Ba3SrCa2F6 in C2/m | DFT-HSE06 | energy of mixing from BaCaF2 and BaSrF2 in the R-3m structure 1.541 meV/atom